Computed values

Pd5Sn2 in Cccm / r²SCAN / conventional cell volume 470.4 Å³ / number of formula units Z 4 / volume per atom 16.80 Å³